DFT results

DFT-r2SCAN run on β-BaP2O6 finished: static permittivity = 7.7
DFT-r2SCAN run on Al3Ni12Mo in #123 finished: states at the Fermi level per eV per atom of its element (Mo 4d) = 0.81, states at the Fermi level per eV per atom of its element (Ni 3d) = 0.45, states at the Fermi level per eV per atom of its element (Al 3p) = 0.095